Simulation summary

crystal & symmetry & theory & cell volume V (16 atoms) [Å³] \\
\hline
MgBeAl$_{2}$ & No. 63 & DFT-r2SCAN & 249.1 \\